Simulation summary

- Bi(HSeO3)(SeO3) (#9): r2SCAN+rVV10 and r2SCAN elastic modulus c11 89.3 GPa, elastic modulus c12 7.7 GPa, elastic modulus c13 26.6 GPa, elastic modulus c22 44.4 GPa, elastic modulus c23 6.2 GPa, elastic modulus c33 49.2 GPa
- BaPd6Ge4 (barium palladium germanide) (#187): DFT (r2SCAN) elastic modulus c11 183 GPa, elastic modulus c12 105 GPa, elastic modulus c13 105 GPa, elastic modulus c33 160 GPa, elastic modulus c44 39.0 GPa
- LaCu4Si2 (Cmmm): DFT (r2SCAN) elastic modulus c44 82.6 GPa, elastic modulus c55 47.4 GPa, elastic modulus c66 84.3 GPa
- intermetallic Ni13Al2 (#2): DFT (r2SCAN) elastic modulus c45 -10.8 GPa, elastic modulus c46 3.8 GPa, elastic modulus c56 9.8 GPa
- SrSb2O6 (P63/mcm): DFT (r2SCAN) elastic modulus c11 230 GPa, elastic modulus c12 115 GPa, elastic modulus c13 48.5 GPa, elastic modulus c33 119 GPa, elastic modulus c44 30.8 GPa
- V3Rh (Pm-3n): DFT (r2SCAN) elastic modulus c11 440 GPa, elastic modulus c12 131 GPa, elastic modulus c44 94.7 GPa
- Mn4GeS8 (#22): DFT (r2SCAN) elastic modulus c44 14.0 GPa, elastic modulus c55 15.2 GPa, elastic modulus c66 42.8 GPa
- Ba2LaCu2CoO7 (#47): r2SCAN+U elastic modulus c11 225 GPa, elastic modulus c12 108 GPa, elastic modulus c13 67.6 GPa, elastic modulus c22 246 GPa, elastic modulus c23 70.4 GPa, elastic modulus c33 157 GPa
- Cd(OH)2 (P-3m1): r2SCAN+rVV10 elastic modulus c11 122 GPa, elastic modulus c12 60.6 GPa, elastic modulus c13 29.1 GPa, elastic modulus c33 62.1 GPa, elastic modulus c44 21.9 GPa, elastic modulus c14 -2.0 GPa
- Y6C3Te2 (#12): DFT (r2SCAN) elastic modulus c46 11.2 GPa
- LiAgSO4 (#82): DFT (r2SCAN) elastic modulus c11 66.1 GPa, elastic modulus c12 37.8 GPa, elastic modulus c13 44.6 GPa, elastic modulus c33 58.3 GPa, elastic modulus c44 11.8 GPa, elastic modulus c66 13.3 GPa
- intermetallic MgPd6Pt (#225): DFT (r2SCAN) elastic modulus c11 218 GPa, elastic modulus c12 160 GPa, elastic modulus c44 79.0 GPa
- intermetallic Mn2Bi3 (#167): DFT (r2SCAN) elastic modulus c11 64.7 GPa, elastic modulus c12 34.5 GPa, elastic modulus c13 43.4 GPa, elastic modulus c33 70.5 GPa, elastic modulus c44 17.8 GPa
- Fe3Cr12S20 (iron chromium sulfide) (#2): DFT (r2SCAN) elastic modulus c44 41.5 GPa, elastic modulus c55 59.8 GPa, elastic modulus c66 50.7 GPa, elastic modulus c14 1.1 GPa, elastic modulus c15 1.9 GPa, elastic modulus c16 5.5 GPa
- β-Ni2As2O7 (C2/m): r2SCAN+U elastic modulus c11 185 GPa, elastic modulus c12 93.6 GPa, elastic modulus c13 107 GPa, elastic modulus c22 184 GPa, elastic modulus c23 117 GPa, elastic modulus c33 223 GPa
- intermetallic Ba5Zn3 (#123): r2SCAN+rVV10 elastic modulus c11 36.2 GPa, elastic modulus c12 9.0 GPa, elastic modulus c13 8.3 GPa, elastic modulus c33 25.0 GPa, elastic modulus c44 8.1 GPa, elastic modulus c66 13.8 GPa
- Ti4BC2 (#63): DFT (r2SCAN) elastic modulus c11 385 GPa, elastic modulus c12 150 GPa, elastic modulus c13 104 GPa, elastic modulus c22 353 GPa, elastic modulus c23 133 GPa, elastic modulus c33 363 GPa
- orthorhombic perovskite NaUO3: r2SCAN+U elastic modulus c11 169 GPa, elastic modulus c12 46.8 GPa, elastic modulus c13 72.8 GPa, elastic modulus c22 209 GPa, elastic modulus c23 29.1 GPa, elastic modulus c33 156 GPa
- V4Cr2Al3C3 (vanadium chromium aluminum carbide) (#15): DFT (r2SCAN) elastic modulus c44 150 GPa, elastic modulus c55 151 GPa, elastic modulus c66 142 GPa, elastic modulus c15 -1.4 GPa, elastic modulus c25 0.8 GPa, elastic modulus c35 0.3 GPa
- intermetallic Pd2PtAl (#140): DFT (r2SCAN) elastic modulus c11 308 GPa, elastic modulus c12 115 GPa, elastic modulus c13 167 GPa, elastic modulus c33 269 GPa, elastic modulus c44 74.3 GPa, elastic modulus c66 27.2 GPa
- Fe6O7F5 (Pm): r2SCAN+U elastic modulus c44 73.4 GPa, elastic modulus c55 106 GPa, elastic modulus c66 69.8 GPa, elastic modulus c15 38.1 GPa, elastic modulus c25 3.5 GPa, elastic modulus c35 50.9 GPa
- FeSb3(PO4)6 (#146): r2SCAN+U elastic modulus c15 -1.2 GPa
- MnSiF6 (#148): r2SCAN+U elastic modulus c11 57.0 GPa, elastic modulus c12 -11.5 GPa, elastic modulus c13 25.3 GPa, elastic modulus c33 85.8 GPa, elastic modulus c44 48.3 GPa, elastic modulus c14 -23.0 GPa
- Y3AlVS7 (P63): r2SCAN and HSE06 elastic modulus c11 115 GPa, elastic modulus c12 33.1 GPa, elastic modulus c13 45.5 GPa, elastic modulus c33 114 GPa, elastic modulus c44 44.6 GPa